Simulation summary

Within r2SCAN+U, CeFrO8S2 in P-3 is found to have an atomic volume of 19.4 Å³ per atom.
Within r²SCAN, Ba2OP2Zn2 in C2/m is found to have a m*_DOS (electrons) of 0.43 m_0, an effective density of states at the conduction band edge at room temperature of 7.1e+18 cm⁻³, an E_CB2 − E_CB1 of 1.11 eV, an effective mass (holes) of 0.82 m_0, a hole density-of-states effective mass of 0.92 m_0 and a hole effective density of states (Nv) at room temperature of 2.2e+19 cm⁻³.
Within r2SCAN+rVV10 with HSE06 band edges, 1L-molybdenum trioxide/1L-platinum dioxide (remark: this method failed a lab check: barrier for holes) is found to have a valence band step from MoO3 to PtO2 of 1.25 eV.
Within r2SCAN+rVV10, Al2Ca4O11Si2 in C2 is found to have an elastic shear modulus of 92 GPa and an elastic modulus (E) of 230 GPa.
Within Stillinger-Weber (force field), Cd5ZnS3Se3 in P3m1 (-0.75% biaxial strain in the (10-10) plane) is found to have an atomic volume of 25.0 Å³ per atom.
Within r²SCAN, the (11-21) facet of barringerite (diiron phosphide) is found to have a r2SCAN E_ads(H2O, molecular) of -0.54 eV.
Within r2SCAN+DMFT at 600 K with a fixed double counting, paramagnetic, RhGa3 in Cmcm is found to have a paramagnetic DMFT band gap of 0.0 eV, a DMFT mass enhancement of 1.04, a linear specific-heat coefficient γ (DMFT, per f.u.) of 3.1 mJ/(mol K²), a maximum root-mean-square z component of the instantaneous local moment in DMFT of 1.19 μ_B and a largest long-lived local moment of the paramagnet along a single axis from dynamical mean-field theory of 0.01 μ_B.
La2Ru2GeSi in P4mm (at 4 GPa) was studied in PBEsol, where its minimum optical phonon frequency ω_min at the Γ point (imaginary modes negative) equals 99.91 cm⁻¹.
Within r2SCAN with HSE06 band edges, a bismuth contact to silicon(111) is found to have an n-type barrier height of 0.63 eV and a p-type barrier height of 0.49 eV.
cubic scandium trialuminide (100) on cubic magnesium sulfide (100) was studied in r2SCAN+rVV10 (remark: this method failed a lab check: work of separation), where its work of separation (WoS) equals 0.59 J/m².
Br2Cl4CsKMn in I-4m2 was studied in PBEsol+DMFT, where its largest persistent d-electron local moment in the paramagnet equals 3.301 μ_B and its instantaneous d-shell moment (maximum over sites) equals 3.509 μ_B.
scheelite gadolinium vanadate was studied in r²SCAN, where its mean linear thermal expansivity at 1000 K equals 8.2 ×10⁻⁶ K⁻¹ and its mean linear thermal expansivity at 1300 K equals 8.3 ×10⁻⁶ K⁻¹.
Al3BiIn4P6 in Cm was studied in PBEsol, where its minimum optical phonon frequency ω_min at the Γ point (imaginary modes negative) equals 35.22 cm⁻¹.
Within r2SCAN+rVV10, a self-trapped electron in In3AsSe6 in P-1 (remark: no self-trapped carrier was found) is found to have an EST of 0.00 eV.
Within r²SCAN, the titanium vacancy next to the oxygen vacancy in rutile titanium dioxide in P42/mnm (remark: sensitive to the host's soft mode) is found to have a metastable (-2/-1) defect level above the top of the valence band of -0.23 eV.
Within HSE06, AgGa4LaMg in P4/mmm is found to have a minimum optical phonon frequency ω_min at the Γ point (imaginary modes negative) of 52.09 cm⁻¹.
Within r²SCAN, IrNiSc2 in P4/mmm is found to have an interband part of Im ε(ω) at a photon energy of 0.5 eV of 56, an interband part of Im ε(ω) at a photon energy of 0.75 eV of 34, an interband part of Im ε(ω) at a photon energy of 1 eV of 25, an interband part of Im ε(ω) at a photon energy of 1.25 eV of 19, an interband part of Im ε(ω) at a photon energy of 1.5 eV of 15 and an interband part of Im ε(ω) at a photon energy of 2 eV of 8.1.
Pd9TeY2 in P4/mmm was studied in r2SCAN+SOC, where its density of electronic states g(E) within roughly 0.4 eV on either side of the Fermi level equals 0.477 states/eV per atom.
An arsenic-on-tellurium substitution in Ag2In2S3Te in C2 (20% As) was studied in HSE06, where its unit-cell parameter a equals 13.00 Å, its b-axis length equals 6.001 Å, its unit cell dimension c equals 6.100 Å, its average of the 4 shortest interatomic distances from the doping site equals 2.628 Å and its ΔV_atom/V_atom equals -1.070 %.
Within r2SCAN+U, Ba3GaO9Pu2 in P3 is found to have a principal component of the electric field gradient at the gallium site of 0.78 ×10²¹ V/m², an EFG asymmetry parameter η at the Ga site of 0.00, an unsigned quadrupole coupling constant (QCC) of Ga of 3.21 MHz and a highest-frequency Ga NQR line of 1.61 MHz.
BaCaO6Ti2 in Amm2 was studied in r²SCAN, where its compression modulus equals 101 GPa.
An indium-on-tin substitution in Al4O7Sn in Pmn21 was studied in r2SCAN with HSE06 band edges, where its zero-phonon line for hole capture in charge state -1 equals 2.37 eV, its structural relaxation energy after a defect of charge -1 captures a hole equals 1.18 eV, its average phonon energy ⟨ħω⟩ for hole trapping at a defect of charge -1 equals 50 meV, its lower-bound estimate of the Huang–Rhys parameter S for hole trapping in charge state -1 equals 23.4, its classical hole capture barrier (q = -1) equals 0.30 eV and its Eem (radiative h⁺ capture, initial charge -1) equals 1.19 eV.
AsLaO6Ti in P6322 was studied in r2SCAN+U, where its total magnetic moment per atom equals 0.00 Bohr magnetons per atom.
Te4Y2Zn in Pnma was studied in r²SCAN, where its r2SCAN band gap without spin-orbit coupling equals 1.31 eV.